Computed values

- GeSi5 (100) surface in Pmn21, No. 31, 7.7 Å thick hydrogen-passivated film: DFT-LDA (remark: doubtful: it includes the strain energy of another functional's geometry) E_surf with the bulk solid and H2 molecules as reference states 0.146 J m-2